DFT results

| crystal | symmetry | functional | remark | result |
|---|---|---|---|---|
| Ba₂InN | Cmcm | r2SCAN+rVV10 | - | energy above hull 82 meV/atom; cohesive energy 3.57 eV/atom; states at Fermi level 0.42 per eV per atom; unenhanced Sommerfeld coefficient 4.00 mJ/(mol K²); density 5.68 g/cm³ |
| CaCuZn | Pmma | r²SCAN | - | energy above hull 45 meV/atom; cohesive energy 2.66 eV/atom; states at Fermi level 0.50 per eV per atom; unenhanced Sommerfeld coefficient 3.51 mJ/(mol K²); density 4.55 g/cm³ |
| AsMgPd₅ | P4/mmm | r²SCAN | - | energy above hull 0.0 meV/atom; cohesive energy 4.11 eV/atom; states at Fermi level 0.26 per eV per atom; unenhanced Sommerfeld coefficient 4.34 mJ/(mol K²); density 9.52 g/cm³ |
| HfTiTe4 | P2/m | r2SCAN+rVV10 | - | energy above hull 11 meV/atom; cohesive energy 4.50 eV/atom; states at Fermi level 0.32 per eV per atom; unenhanced Sommerfeld coefficient 4.50 mJ/(mol K²); density 7.02 g/cm³; formation energy with spin-orbit coupling -0.891 eV/atom |
| Ca₂Ga₆Pt | P3̄m1 | r²SCAN | - | energy above hull 63 meV/atom; cohesive energy 3.56 eV/atom; states at Fermi level 0.39 per eV per atom; unenhanced Sommerfeld coefficient 8.28 mJ/(mol K²); density 6.78 g/cm³; formation energy with spin-orbit coupling -0.567 eV/atom |
| WMo2NiB3 | Cmcm | r²SCAN | - | energy above hull 1 meV/atom; cohesive energy 6.56 eV/atom; states at Fermi level 0.33 per eV per atom; unenhanced Sommerfeld coefficient 5.39 mJ/(mol K²); density 10.8 g/cm³; formation energy with spin-orbit coupling -0.485 eV/atom |
| V4Ni2C | Fd-3m | r²SCAN | - | energy above hull 0.0 meV/atom; cohesive energy 5.46 eV/atom; states at Fermi level 0.25 per eV per atom; unenhanced Sommerfeld coefficient 4.06 mJ/(mol K²); density 6.90 g/cm³ |
| Ge₃Ho₃Ir₂ | Cmcm | r²SCAN | 4f levels left out | energy above hull 3 meV/atom; states at Fermi level 0.37 per eV per atom; unenhanced Sommerfeld coefficient 6.88 mJ/(mol K²); density 11.55 g/cm³; formation energy with spin-orbit coupling -1.036 eV/atom |